Zn<sub>9</sub>Sr<sub>2</sub>Ba (space group #166) was studied in DFT (r2SCAN), where its enthalpy of formation equals -0.2 eV per atom. HfMgSb (space group #129) was studied in DFT (r2SCAN), where its enthalpy of formation equals -0.5 eV per atom.